Simulation summary

Calculations on CoPtAsO₆ [P3̄1c] with r2SCAN+U yield a magnitude of CQ(As) of 24.9 MHz, an As NQR frequency ν_NQR (highest line) of 12.4 MHz, an electric field gradient Vzz at O of -11.8 ×10²¹ V/m², an O-site field-gradient asymmetry parameter of 0.41, a magnitude of CQ(O) of 7.33 MHz and an O NQR frequency ν_NQR (highest line) of 2.13 MHz. With r2SCAN meta-GGA, we obtain for the (101̄4) surface of NaLuS₂ [R3̄m] (top layer S, then NaLu) a direction-averaged surface stress (tensile positive) of 0.8 N/m. Calculations on Ba₂NiN₂ [I4/mmm] with r2SCAN meta-GGA yield a me* (DOS) of 0.98 m_e, an effective conduction band density of states (300 K) of 2.4e+19 per cm³, a gap to the next-higher conduction band in the same spin channel of 0.26 eV, a hole effective mass of 17 m_e, a hole density-of-states effective mass of 20 m_e and a Nv at 300 K of 2.2e+21 per cm³. Calculations on UIr3 [Pm-3m] with TM yield a D(E) averaged from about 0.2 eV below to about 0.2 eV above EF of 0.947 states/eV per atom and an average Fermi velocity of 2.617 10⁵ m/s.